HfTa2B6 in P6/mmm, hexagonal
functional: PBEsol
net moment: 0.00 μB/atom

CuInSn in P42/mmc, tetragonal
functional: LDA
computed band gap: 0.00 eV

Nb4Mo3Ni2 in P-3m1, trigonal, -1.5% uniaxial strain along [1-100]
functional: HISS
computed band gap: 0.00 eV

LaNiRhGaAs in P4/nmm, tetragonal
functional: r²SCAN
states at the Fermi level: 0.80 per eV per atom

Fe3Pt2Pd in P4/mmm, tetragonal, spins up-up-down
functional: LDA
net moment: 0.51 μB/atom

PdPtAuTe4 in Imma, orthorhombic
functional: r2SCAN+rVV10
permittivity at 633 nm (ε1): 0.75
permittivity at 633 nm (ε2): 15

Zr2Ni4GaSb in P-3m1, trigonal
functional: PBEsol
remark: without LO-TO splitting
top optical phonon: 249 cm-1

TiWMoCo5 in Amm2
functional: PBEsol+DMFT
largest lasting moment of a d shell in the paramagnet: 0.341 μB
largest instantaneous moment of a d shell: 1.753 μB
mass enhancement of the quasiparticles: 1.459

C10H17N3O5S in P21, monoclinic
functional: r2SCAN+rVV10
hole mass (along a): 2.0 m_e

Y8PTe4S3 in R-3m, rhombohedral
functional: r2SCAN+rVV10
volume: 25.0 Å³/atom

Sr2TbAlSe5 in Cmc21, orthorhombic, Zr incorporated on the Tb sublattice (ZrTb), in the growth that favours it most
functional: r2SCAN+rVV10 with HSE06 band edges
remark: further charges may be stable
formation energy with Fermi level at valence band top (charge +1): -1.58 eV
formation energy with Fermi level at valence band top (charge 0): 0.18 eV
formation energy with Fermi level at valence band top (charge -1): 3.00 eV

inverse spinel Ni2FeS4 in Imma, orthorhombic
functional: HSE06
computed band gap: 0.00 eV

Cu2MgSiS4 in I-42m, Mg on Cu's site, in the growth that favours it most
functional: r2SCAN with HSE06 band edges
formation energy with Fermi level at valence band top (charge +1): -0.21 eV
formation energy with Fermi level at valence band top (charge -1): 5.15 eV

AgMnV2O7 in C2
functional: r2SCAN+U
site moments (Mn): 3.36 μB
site moments (V): 0.07 μB

BaSiO3 in P212121, +2.4% biaxial strain in the (001) plane
functional: rigid-ion Morse (force field)
energy relative to the unstrained cell: 5.871 meV/atom
mean in-plane stress, positive in tension: 2.311 GPa

ScPdLiAl in I-4m2
functional: HSE06
remark: without LO-TO splitting
top optical phonon: 402 cm-1